DFT results

r²SCAN+rVV10 gives monoclinic Rb4(O2)2Cl (space group P2/m, No. 10) a convex hull distance ΔE_hull of 92 meV/atom, a cohesive energy of 3.06 eV per atom and a ρ of 3.08 g/cm^3.
r2SCAN gives triclinic CaPa(PO4)2 (space group P-1, No. 2) a convex hull distance ΔE_hull of 0.0 meV/atom, a cohesive energy of 6.26 eV per atom, a ρ of 5.40 g/cm^3 and a heat of formation with spin-orbit effects included of -3.095 eV per atom.
r2SCAN gives monoclinic Ca2GdTaO6 (space group Pc, No. 7) a convex hull distance ΔE_hull of 4 meV/atom, a cohesive energy of 6.75 eV per atom, a ρ of 6.49 g/cm^3 and a heat of formation with spin-orbit effects included of -3.432 eV per atom.
r²SCAN+rVV10 gives monoclinic Tl3Bi2ScSe6 (space group C2/m, No. 12) a convex hull distance ΔE_hull of 4 meV/atom, a cohesive energy of 3.53 eV per atom, a ρ of 7.59 g/cm^3 and a heat of formation with spin-orbit effects included of -0.735 eV per atom.